r²SCAN gives Co6Al5Ge (Cmmm) a unit cell volume (Z = 2) of 274.6 Å³. SevenNet-l3i5+D3(BJ) (machine-learned potential) gives TiP2O6F2 (P-3m1, no. 164) a conventional cell volume (11 atoms) of 143.4 Å³.